formula & symmetry & case & method & result & expt. \\
\hline
alpha-Bi & - & at 4 GPa & DFT (PBEsol) & bulk modulus 61 GPa & Bi (R-3m) at ambient pressure: bulk modulus = 31.5 GPa (298 K, isothermal) \\
K3MnO3 & P21/c & - & r²SCAN+U & calculated least direct gap 2.19 eV & - \\
Ta2WN3 & P-62m & - & DFT (PBE) & calculated band gap 0.0 eV & - \\
NaSiO(OH)3 & R3 & - & r²SCAN+rVV10 & net magnetic moment 0.0 μB per atom & - \\
AgAl & I41/amd & - & r2SCAN meta-GGA & density of states within about 0.2 eV of the Fermi level 0.340 states/eV per atom; mean Fermi velocity 10.34 10⁵ m/s & - \\
magnesium-doped InP with a dopant concentration of 10^16.3 cm⁻³, grown at 735 °C and anion share 1 & - & - & r²SCAN & log10 of the holes per cm³ 16.29; log10 of the compensating charge per cm³ 13.81; supersaturation -0.198 eV & - \\
CaCo2B2 & Pnma & - & r2SCAN meta-GGA & largest atomic moment 0.49 μB; magnetisation 0.00 T; size of the spin polarisation at Fermi level 0.0 %; lead of parallel spins over the best other order -7 meV per magnetic atom & - \\
K2Eu2OS2 & I4/mmm & - & DFT (PBE) & formation energy -1.8 eV per atom & - \\